Computed values

formula  space group  case  functional  remark  calculated gap at face [eV]
Cu2MgGeSe4(001) surface  I-42m, No. 121  half a layer of Cu termination above 2 Se  r²SCAN  -  0.46
Tl2PbGeS4(100) surface  P21/c, No. 14  Tl termination above S  r²SCAN+rVV10  -  2.10
Li2EuGeS4(110) surface  I-42m, No. 121  half a layer of Li termination above S  r²SCAN  -  0.36
Ba6Te2Se3S(512) surface  C2/m, No. 12  Ba2TeSe (out of Ba6Te2Se3S) termination above Ba4TeSe2S (out of Ba6Te2Se3S) and Ba6Te2Se3S  r²SCAN+rVV10  -  1.89
Sr3BCNCl2  Pnma  (201) surface, ending in SrCl (out of Sr2CCl) over N, SrB, SrC (out of Sr2CCl) and CCl  r²SCAN  -  0.97
KBi2CuS4(130) surface  Cmc21, No. 36  Cu termination above K  r²SCAN  -  0.88
Tb3InS6(010) surface  Pnnm, No. 58  Tb termination above S and S  r²SCAN  4f levels left out  0.63
SbO(AsO4)  P212121  (010) surface, ending in O over OAs, half a plane of O, O, Sb, O and O  r²SCAN  -  0.35
AlCrSbO6(100) surface  P42nm, No. 102  3 O termination above AlCrSb  r²SCAN+U  -  0.30